Rh2As (Fm-3m) by DFT (r2SCAN) → L* 76, a* coordinate in CIELAB color space -8, CIE 1976 b* coordinate 9, CIELAB chroma C* 12
Ca₂YCu₉ (R3̄m) by DFT (r2SCAN) → L* 83, a* coordinate in CIELAB color space 0.00, CIE 1976 b* coordinate 8, CIELAB chroma C* 8